* Pm-3m TmMg(110) on P63mc AlN(11-20): r²SCAN+rVV10 smallest cross-interface atomic separation 2.23 Å, interface dipole potential step ΔV 0.313 eV